Calculated properties

Task: estimate the r2SCAN+rVV10 result for rhombohedral Cs3Ba2SbBr4 in R-3m, #166.
Answer: unit cell volume (hexagonal axes) 1342 Å³ and number of formula units Z 3

Task: estimate the GAM result for orthorhombic lead bismuth sulfide (Pb2Bi2S7) in Imma, #74.
Answer: unit cell volume (44 atoms) 1256 Å³

Task: estimate the r2SCAN+U result for monoclinic Cr3Am(BO3)4 in C2, #5.
Answer: unit cell volume (Z = 2) 394.8 Å³

Task: estimate the r2SCAN result for La3RuTl in Pnma.
Answer: unit cell volume (Z = 4) 644.0 Å³